hexagonal HfP4V6 [#187]
functional: r2SCAN
stiffness matrix element C11: 288 GPa
stiffness matrix element C12: 169 GPa
stiffness matrix element C13: 108 GPa
stiffness matrix element C33: 317 GPa
stiffness matrix element C44: 114 GPa

orthorhombic AlGaMgSc [#47]
functional: r2SCAN
stiffness matrix element C44: 70.4 GPa
stiffness matrix element C55: 71.1 GPa
stiffness matrix element C66: 71.3 GPa